We ran r2SCAN on HoCu2O4 (space group C2/c) and found that its cell volume (28 atoms) is 299.6 Å³.

When RhOF (space group Pmn2₁, orthorhombic) is calculated with r2SCAN, the cell volume (Z = 2) is 66.78 Å³.

When NbTaBaF₆ (space group P312, trigonal) is calculated with LDA, the cell volume (9 atoms) is 127.1 Å³.

We ran r2SCAN on PtSiGe (space group P42/mmc) and found that its cell volume (6 atoms) is 102.4 Å³.

We ran SevenNet-0 (machine-learned potential) on GaAlMgO₄ (space group Cm, monoclinic) and found that its cell volume is 283.9 Å³ and its number of formula units Z is 4.

We ran r2SCAN+D4 on γ-InSe and found that its cell volume (hexagonal axes, 12 atoms) is 357.8 Å³.

When Sr₁₁Ge₄N₆ (space group P4/nbm, tetragonal) is calculated with r2SCAN, the cell volume (42 atoms) is 992.9 Å³.

We ran rigid-ion Morse (force field) on ilmenite-type ZnSiO3 (space group R-3) and found that its cell volume (hexagonal axes, Z = 6) is 272.1 Å³.